Calculated properties

Compound  Symmetry  Method  Remark  Result
Hg2ZnTe3  Cc  HSE06 + spin-orbit coupling  -  Seebeck coefficient α at room temperature without doping -509 μV/K; Seebeck coefficient α at 600 K without doping -248 μV/K; Seebeck coefficient α at 900 K without doping -165 μV/K
Ba3Ir(CN)3  P6_3/m  r2SCAN + spin-orbit coupling  The undoped crystal's own electrons and holes change the coefficient by 10 μV/K or more up to 10¹⁸ per cm³ at 600 K and up to 10¹⁹ at 900 K, and the second set's often at heavier doping and lower temperature too. Those values, of which some even have their sign reversed, hang on the gap, and on giving electrons and holes the same relaxation time. r2SCAN usually makes a gap too narrow. HSE06 gives these bands a gap of 1.15 eV  intrinsic Seebeck coefficient along the a axis at 600 K -516 μV/K; intrinsic Seebeck coefficient along the a axis at 900 K -392 μV/K; undoped c-axis Seebeck coefficient at 600 K 299 μV/K; undoped c-axis Seebeck coefficient at 900 K 227 μV/K
NaCuTe  P4/nmm  HSE06 + spin-orbit coupling  -  Seebeck coefficient α at 900 K without doping -515 μV/K
Na2AuAs  Cmcm  HSE06 + spin-orbit coupling  -  Seebeck coefficient α at 600 K without doping -213 μV/K; Seebeck coefficient α at 900 K without doping -178 μV/K